{"compound": "non-crystalline Ge22Sb15Te33.4Se29.6 (at.%)", "method": "hybrid DFT (HSE06)", "remark": "a learned potential made the glass", "calculated bandgap without tail states [eV]": 1.610}
{"compound": "amorphous Ge29Si16Sb8S28.7Te18.3", "method": "hybrid DFT (HSE06)", "remark": "a learned potential made the glass", "calculated bandgap without tail states [eV]": 1.768}